First-principles data

With DFT-LDA, we obtain for a neutral N interstitial in Ag7Al [P-1] (24-atom cell) a DOS near EF (about ±0.4 eV) of 0.272 states/eV per atom.